Computed values

r2SCAN+U+rVV10 run on Na3In3VCl8 (#166) finished: saturation magnetization = 0.087 T
r2SCAN run on Ca2FeIr3Ga4 (#115) finished: saturation magnetization = 0.16 T, electron spin polarisation at εF = -13 %
r2SCAN run on Ti4NbMn5 (#123) finished: saturation magnetization = 0.32 T, electron spin polarisation at εF = -65 %
r2SCAN run on TiNi4As2 (#136) finished: saturation magnetization = 0.11 T, electron spin polarisation at εF = 5 %
r2SCAN+rVV10 run on Li4Sc3NpTe8 (#166) finished: saturation magnetization = 0.11 T
r2SCAN+rVV10 run on Rb2Y2PaS6 (#12) finished: saturation magnetization = 0.036 T